Ba3Zr2S7 in P21/m was studied in r2SCAN+rVV10, where its time between a hot electron's emissions of polar phonons equals 6.1 fs, its cooling rate of a hot electron by polar phonons equals 4.612 eV/ps, its mass of a hot electron equals 0.544 mₑ, its time between a hot hole's emissions of polar phonons equals 3.8 fs, its cooling rate of a hot hole by polar phonons equals 7.265 eV/ps and its mass of a hot hole equals 0.904 mₑ.